Calculations on NdRhTe [F-43m] with r2SCAN+rVV10 yield an energy of formation of -1.23 eV per atom.
With r2SCAN, we obtain for Ti8C4N3 [C2/m] an energy of formation of -1.38 eV per atom.
With r2SCAN+rVV10, we obtain for VTeF [Cmc21] an energy of formation of -1.76 eV per atom.
With PBEsol, we obtain for Mn2Pd4SiGe [Amm2] (ferromagnetically ordered) an energy of formation of -0.39 eV per atom.
With optB86b-vdW, we obtain for ZrTaSi [Fmmm] an energy of formation of -0.67 eV per atom.
With r2SCAN+rVV10, we obtain for TiAu2 [P4/nmm] an energy of formation of -0.33 eV per atom.
Calculations on ZrCrB [P4/nmm] with r2SCAN yield an energy of formation of -0.40 eV per atom.
Calculations on RbLiTeI6 [P312] with r2SCAN+rVV10 yield an energy of formation of -0.73 eV per atom.
Calculations on PbSnS2 [P21/m] with r2SCAN+rVV10 yield an energy of formation of -0.58 eV per atom.
Calculations on wulfenite (PbMoO4) [I41/a] with r2SCAN+U yield an energy of formation of -1.88 eV per atom. Experiment gives it a formation enthalpy of -1051.9 kJ/mol, or -1.817 eV/atom (wulfenite, 298.15 K).
With r2SCAN, we obtain for Al3InP4S12Se4 [P1] an energy of formation of -0.60 eV per atom.
Calculations on Ca4RhAg3 [R-3m] with r2SCAN yield an energy of formation of -0.30 eV per atom.
Calculations on Ba2LaCu3O7 [P4mm] with r2SCAN yield an energy of formation of -1.98 eV per atom.
Calculations on ScZrPd2 [Cmcm] with r2SCAN yield an energy of formation of -0.77 eV per atom.
With r2SCAN+rVV10, we obtain for SrCaMgAs2 [Cmc21] an energy of formation of -1.30 eV per atom.
With r2SCAN, we obtain for CrFeCoGa [F-43m] (remark: doubtful: it includes the strain energy of another functional's geometry) an energy of formation of 0.02 eV per atom.